| compound | space group | functional | remark | result | observed |
|---|---|---|---|---|---|
| K2Pu2O7 | C2/c, #15 | r2SCAN | - | isochoric molar heat capacity at 50 K 59 J/(mol K); isochoric molar heat capacity at 100 K 123 J/(mol K); isochoric molar heat capacity at 200 K 197 J/(mol K); isochoric molar heat capacity at 298 K 229 J/(mol K); isochoric molar heat capacity at 600 K 261 J/(mol K); isochoric molar heat capacity at 1000 K 270 J/(mol K) | - |
| Ti6C2ON3 | C2/m, #12 | r2SCAN | - | energy above hull (E_hull) 0.0 meV atom⁻¹; cohesive energy 6.86 eV atom⁻¹; total DOS at the Fermi energy 0.26 per eV per atom; bare linear specific-heat coefficient γ_b 7.4 mJ/(mol K²); D_calc 5.23 g cm⁻³ | - |
| YPd3Al2 | P63/mmc, #194 | r2SCAN+rVV10, harmonic, at constant volume | - | r2SCAN harmonic phonon heat capacity at 298 K 139.8 J/(mol K) | - |
| Hf2VMn3 | R-3m, #166 | r2SCAN | - | energy above hull (E_hull) 1 meV atom⁻¹; cohesive energy 4.70 eV atom⁻¹; total DOS at the Fermi energy 0.62 per eV per atom; bare linear specific-heat coefficient γ_b 8.70 mJ/(mol K²); D_calc 10.05 g cm⁻³; DFT+SOC formation energy -0.193 eV atom⁻¹ | - |
| Ni5In | P-62m | PBEsol+DMFT | - | Sommerfeld coefficient γ 60.06 mJ/(mol K²) | - |
| LaY2In3Te6 | C2/m, #12 | r2SCAN+rVV10 | - | phonon entropy S_ph(50 K) 126 J/(mol K); phonon entropy S_ph(100 K) 282 J/(mol K); phonon entropy S_ph(200 K) 474 J/(mol K); phonon entropy S_ph(298 K) 590 J/(mol K); phonon entropy S_ph(600 K) 798 J/(mol K); phonon entropy S_ph(1000 K) 950 J/(mol K) | - |
| W2Cr3B4 | P21/c | r2SCAN | - | energy above hull (E_hull) 7 meV atom⁻¹; cohesive energy 6.07 eV atom⁻¹; total DOS at the Fermi energy 0.55 per eV per atom; bare linear specific-heat coefficient γ_b 11.70 mJ/(mol K²); D_calc 11 g cm⁻³; DFT+SOC formation energy -0.378 eV atom⁻¹ | - |
| germanium-phosphorus-tellurium-selenium glass (42 at.% Ge, 8 at.% P, 19 at.% Te and 31 at.% Se) | - | r2SCAN+rVV10 | a learned potential made the glass | S_vib at room temperature 4.90 k_B per atom; zero-point energy per atom 26.8 meV atom⁻¹ | - |
| CsCuS4 | P212121, #19 | r2SCAN+rVV10 | - | isochoric molar heat capacity at 50 K 49.8 J/(mol K); isochoric molar heat capacity at 100 K 88.2 J/(mol K); isochoric molar heat capacity at 200 K 123.6 J/(mol K); isochoric molar heat capacity at 298 K 136.2 J/(mol K); isochoric molar heat capacity at 600 K 145.8 J/(mol K); isochoric molar heat capacity at 1000 K 148.2 J/(mol K) | - |
| HoNi5Ge3 | Pnma | r2SCAN | - | energy above hull (E_hull) 0.0 meV atom⁻¹; total DOS at the Fermi energy 0.45 per eV per atom; bare linear specific-heat coefficient γ_b 9.54 mJ/(mol K²); D_calc 9.19 g cm⁻³ | - |
| NbMo2Si6 | C222, #21 | r2SCAN | - | energy above hull (E_hull) 32 meV atom⁻¹; cohesive energy 5.54 eV atom⁻¹; total DOS at the Fermi energy 0.25 per eV per atom; bare linear specific-heat coefficient γ_b 5.31 mJ/(mol K²); D_calc 6.11 g cm⁻³ | - |
| NbPd2 | Immm, #71 | PBEsol+DMFT | - | Sommerfeld coefficient γ 4.491 mJ/(mol K²) | - |
| BaCu2Si3 | Cmcm, #63 | r2SCAN | - | energy above hull (E_hull) 82 meV atom⁻¹; cohesive energy 4.19 eV atom⁻¹; total DOS at the Fermi energy 0.36 per eV per atom; bare linear specific-heat coefficient γ_b 5.10 mJ/(mol K²); D_calc 5.08 g cm⁻³ | - |
| WNi4Pt3 | C2/m | r2SCAN | - | energy above hull (E_hull) 44 meV atom⁻¹; cohesive energy 5.59 eV atom⁻¹; total DOS at the Fermi energy 0.74 per eV per atom; bare linear specific-heat coefficient γ_b 13.92 mJ/(mol K²); D_calc 16.1 g cm⁻³; DFT+SOC formation energy -0.133 eV atom⁻¹ | - |
| MnNi4Pt4 | I4/mmm | r2SCAN | - | energy above hull (E_hull) 34 meV atom⁻¹; cohesive energy 5.19 eV atom⁻¹; total DOS at the Fermi energy 0.73 per eV per atom; bare linear specific-heat coefficient γ_b 15.39 mJ/(mol K²); D_calc 15.01 g cm⁻³; DFT+SOC formation energy -0.229 eV atom⁻¹ | - |
| rhombohedral barium titanium oxide (BaTiO3) | - | PET-OMAD-S (machine-learned potential) | - | wavenumber of the lowest-lying optical phonon at the Brillouin zone centre (negative if imaginary) 164.3 cm-1; directionally averaged linear coefficient of thermal expansion (CTE) at room temperature 8.010 10⁻⁶/K; basal-plane linear expansion coefficient α_⊥ at room temperature 9.416 10⁻⁶/K; linear thermal expansivity along c at room temperature 5.198 10⁻⁶/K; overall Grueneisen parameter (T = 300 K) 1.037; isobaric heat capacity at room temperature 102.50 J/(mol K) | BaTiO3 (P4mm): linear thermal expansion coefficient = 15.7 10⁻⁶/K (single crystal, in the basal plane, 277 to 293 K), linear thermal expansion coefficient = 6.2 10⁻⁶/K (single crystal, along c, 277 to 293 K), heat capacity = 102.5 J/(mol K) (298 K); BaTiO3 (perovskite, P4mm): linear thermal expansion coefficient = 10 10⁻⁶/K (300 to 700 K); BaTiO3 (tetragonal perovskite, P4mm): Grüneisen parameter = 1 (293 K) |